CaCo2SiC in Cmcm; DFT (r2SCAN) (remark: metallic, and in good metals electrons carry most of the heat); K/G 1.70; vl 7.25 km/s; transverse elastic wave velocity vt 4.17 km/s; vm 4.63 km/s; θ_Debye 587 K; theoretical minimum κL 1.6 W/m·K